Computed values

ordered Ba₀.₅Sr₀.₅Te (space group P4/mmm) by DFT (r2SCAN) -> volume of the conventional unit cell (4 atoms) 164.3 Å³
Ge₇S₄₈Si₁₆Zr (space group C2) by r²SCANh -> volume of the conventional unit cell 3311 Å³, number of formula units Z 2
ordered ZnSe₀.₂₅S₀.₂₅Te₀.₅ (space group Aem2) by DFT (PBEsol) -> volume of the conventional unit cell (32 atoms) 772.1 Å³
HfO₆Sr₄ (space group R3̄c) by DFT (PBE) -> volume of the conventional unit cell (hexagonal axes, 66 atoms) 1060 Å³
HgMgSeTe (space group R3m) by AM05 -> volume of the conventional unit cell (hexagonal axes) 371.1 Å³, number of formula units Z 3
AlN (space group F4̄3m) by PBE+D3 -> volume of the conventional unit cell 83.60 Å³, number of atoms in the cell 8, volume per atom 10.45 Å³
Ba₂O₆SnTi (space group Fm3̄m) by PBE+U -> volume of the conventional unit cell (40 atoms) 561.3 Å³, volume per atom 14.03 Å³
LaRh2Pt3 (space group Cmmm) by PET-OMat-S (machine-learned potential) -> volume of the conventional unit cell 221.2 Å³, number of atoms in the cell 12